{"formula": "Cu4 Se3 Tl1", "sg": "P4/mmm, #123", "xc": "DFT (r2SCAN)", "occupied Se 4p band center relative to the Fermi level [eV]": -3.76}